Computed values

Q: What does DFT (r2SCAN) give for Na4BaSrO4 in P-3m1?
A: The shear modulus μ is 39 GPa and the Young modulus is 98 GPa.

Task: estimate the DFT (r2SCAN) result for AgSeF6 in P312.
Answer: shear modulus μ 7.5 GPa, Young modulus 20.8 GPa, Poisson ratio 0.39, crystal density 4.22 g/cm^3, bulk modulus (K) 29.3 GPa and universal anisotropy index A^U 3.5

Task: estimate the DFT (r2SCAN) result for Y2RhSbO7 in Imma.
Answer: shear modulus μ 106 GPa, Young modulus 269 GPa, Poisson ratio 0.27, crystal density 6.36 g/cm^3, bulk modulus (K) 195 GPa and universal anisotropy index A^U 0.05

Q: What does r²SCAN+rVV10 give for C10H9ClO3 in P-1?
A: The shear modulus μ is 6.0 GPa, the Young modulus is 16.0 GPa, the Poisson ratio is 0.32, the crystal density is 1.60 g/cm^3, the bulk modulus (K) is 13.3 GPa and the universal anisotropy index A^U is 5.6.

Q: What does DFT (r2SCAN) give for YPd4GaAl2 in R-3m?
A: The shear modulus μ is 50.1 GPa, the Young modulus is 132 GPa, the Poisson ratio is 0.32, the crystal density is 7.89 g/cm^3, the bulk modulus (K) is 117 GPa and the universal anisotropy index A^U is 0.32.

Task: estimate the DFT (r2SCAN) result for Ba2NiIrIn4 in Amm2.
Answer: shear modulus μ 26.2 GPa, Young modulus 66.6 GPa, Poisson ratio 0.27, crystal density 7.84 g/cm^3, bulk modulus (K) 44.1 GPa and universal anisotropy index A^U 0.99

Q: What does DFT (r2SCAN) give for Mg2ScHf3N6 in C2/m?
A: The shear modulus μ is 163 GPa, the Young modulus is 391 GPa, the Poisson ratio is 0.20, the crystal density is 8.75 g/cm^3, the bulk modulus (K) is 215 GPa and the universal anisotropy index A^U is 0.14.

Task: estimate the DFT (r2SCAN) result for Mg2AgIn in P4/mmm.
Answer: shear modulus μ 17 GPa and Young modulus 45 GPa